Simulation summary

triclinic C<sub>13</sub>H<sub>8</sub>BrNO<sub>3</sub>S in P-1, no. 2 was studied in r2SCAN+rVV10, where its nitrogen electric field gradient (V<sub>zz</sub>) equals -2.46 ×10²¹ V/m², its nitrogen electric field gradient (EFG) asymmetry parameter equals 0.12, its magnitude of e²qQ/h at the N site equals 1.21 MHz, its highest ν<sub>NQR</sub>(N) equals 0.946 MHz, its sulfur electric field gradient (V<sub>zz</sub>) equals 15.8 ×10²¹ V/m² and its sulfur electric field gradient (EFG) asymmetry parameter equals 0.53.